{"formula": "InAlPAs", "sg": "P3m1", "xc": "r²SCAN", "volume of the unit cell [Å³]": 96.82, "number of atoms in the cell": 4}
{"formula": "ScZr₂ZnN", "sg": "P4/mmm", "xc": "r²SCAN+D3(BJ)+SOC", "volume of the unit cell (5 atoms) [Å³]": 84.59}
{"formula": "YAuAg", "sg": "Cmcm", "xc": "r²SCAN+rVV10", "volume of the unit cell [Å³]": 253.8, "number of atoms in the cell": 12}
{"formula": "VFe₄Ga", "sg": "Cmmm", "xc": "r²SCAN", "volume of the unit cell (12 atoms) [Å³]": 147.8, "volume per atom [Å³]": 12.32}
{"formula": "ScPtZn", "sg": "Cmcm", "xc": "r²SCAN+rVV10", "volume of the unit cell [Å³]": 202.9, "number of formula units Z": 4}
{"formula": "Zr₄AlN₂", "sg": "P6₃/mmc", "xc": "r²SCAN", "volume of the unit cell [Å³]": 229.7, "number of atoms in the cell": 14, "volume per atom [Å³]": 16.41}
{"formula": "Ni₅Cu₇", "sg": "Cmmm", "xc": "r²SCAN", "remark": "doubtful", "volume of the unit cell (24 atoms) [Å³]": 263.7}
{"formula": "AgHg₂AlTe₄", "sg": "I4̄2m", "xc": "r²SCAN+rVV10", "volume of the unit cell [Å³]": 518.6, "number of formula units Z": 2}
{"formula": "Hf₂TiMoSi₄", "sg": "Pm", "xc": "SevenNet-l3i5 (machine-learned potential)", "volume of the unit cell [Å³]": 126.5, "number of atoms in the cell": 8}
{"formula": "SrPtZn", "sg": "Ima2", "xc": "PBE", "volume of the unit cell (12 atoms) [Å³]": 272.4}
{"formula": "Na₂FeAlSi₄O₁₂", "sg": "C2", "xc": "r²SCAN+U", "volume of the unit cell (40 atoms) [Å³]": 416.4}
{"formula": "YInCl6", "sg": "C2/c", "xc": "rev-vdW-DF2", "volume of the unit cell (32 atoms) [Å³]": 897.4, "volume per atom [Å³]": 28.04}